Computed values

derived from the RPA on the spins' coupling (on r2SCAN+U's orbitals) run on Cr3 Fe3 Li4 O16 Sb2 (Cm) finished: RPA stabilisation of the most favourable antiparallel state with respect to the ferromagnet = 33 meV per magnetic atom